{"formula": "Ga₀.₂₅In₀.₇₅P/In₀.₁₂₅Al₀.₈₁₂₅Ga₀.₀₆₂₅As₀.₃₇₅P₀.₆₂₅ (substrate: GaAs(001))", "xc": "HSE06 + SOC", "electron barrier from the first layer into the second [eV]": 0.096, "hole barrier from the first layer into the second [eV]": 0.258, "calculated first layer's gap [eV]": 1.615, "calculated second layer's gap [eV]": 1.969}
{"formula": "GaP/Al₀.₅₆₂₅Ga₀.₄₃₇₅As₀.₃₁₂₅P₀.₆₈₇₅ (substrate: GaAs₀.₁₈₇₅P₀.₈₁₂₅(001))", "xc": "HSE06 + SOC", "electron barrier from the first layer into the second [eV]": -0.218, "hole barrier from the first layer into the second [eV]": 0.125, "calculated first layer's gap [eV]": 2.112, "calculated second layer's gap [eV]": 2.020}
{"formula": "In0.375Ga0.625As/Al0.625Ga0.375As0.75Sb0.25 on In0.125Al0.875As(001)", "xc": "HSE06 + SOC", "electron barrier from the first layer into the second [eV]": 0.725, "hole barrier from the first layer into the second [eV]": 0.0335, "calculated first layer's gap [eV]": 0.788, "calculated second layer's gap [eV]": 1.55}
{"formula": "GaAs₀.₃₇₅P₀.₂₅Sb₀.₃₇₅/Ge (substrate: Ge(110))", "xc": "HSE06 + SOC", "remark": "this method failed a lab check: barrier for electrons", "electron barrier from the first layer into the second [eV]": -0.183}
{"formula": "PbSnO₃/Sr₀.₅Pb₀.₅Sn₀.₂₅Ti₀.₇₅O₃ (substrate: Sr₀.₅Pb₀.₅Sn₀.₂₅Ti₀.₇₅O₃(001))", "xc": "a dielectric-dependent hybrid + SOC", "remark": "this method failed a lab check: barrier for electrons", "electron barrier from the first layer into the second [eV]": -0.208}
{"formula": "Bi0.5La0.5ScO3/KTaO3 (substrate: Bi0.5La0.5ScO3(001))", "xc": "a dielectric-dependent hybrid + SOC", "remark": "this method failed a lab check: barrier for electrons", "electron barrier from the first layer into the second [eV]": -0.986}
{"formula": "GaAs0.4375P0.5625/AlP on In0.1875Al0.8125P(001)", "xc": "HSE06 + SOC", "electron barrier from the first layer into the second [eV]": -0.698, "hole barrier from the first layer into the second [eV]": 0.799, "calculated first layer's gap [eV]": 2.00, "calculated second layer's gap [eV]": 2.10}
{"formula": "PbHfO₃/Sr₀.₅Ba₀.₅HfO₃ (substrate: PbHfO₃(001))", "xc": "a dielectric-dependent hybrid + SOC", "remark": "this method failed a lab check: barrier for electrons", "electron barrier from the first layer into the second [eV]": 1.373}
{"formula": "ZnTe/In₀.₁₂₅Al₀.₁₂₅Ga₀.₇₅Sb (substrate: Al₀.₇₅Ga₀.₂₅Sb(110))", "xc": "HSE06 + SOC", "remark": "this method failed a lab check: barrier for electrons", "electron barrier from the first layer into the second [eV]": -0.518}
{"formula": "GaAs0.1875Sb0.8125/AlAs on In0.625Ga0.375As0.4375P0.5625(110)", "xc": "HSE06 + SOC", "electron barrier from the first layer into the second [eV]": 0.0770, "hole barrier from the first layer into the second [eV]": 1.31, "calculated first layer's gap [eV]": 0.486, "calculated second layer's gap [eV]": 1.88}
{"formula": "AlAs₀.₆₈₇₅P₀.₁₂₅Sb₀.₁₈₇₅/Al₀.₂₅Ga₀.₇₅As₀.₈₁₂₅Sb₀.₁₈₇₅ (substrate: GaAs(001))", "xc": "HSE06 + SOC", "electron barrier from the first layer into the second [eV]": 0.205, "hole barrier from the first layer into the second [eV]": -0.382, "calculated first layer's gap [eV]": 1.545, "calculated second layer's gap [eV]": 1.369}